DFT results

compound; space group; method; cell volume [Å³]; number of formula units Z
trigonal TlAgSe2; P-31m; r²SCAN+D4; 667.2; 6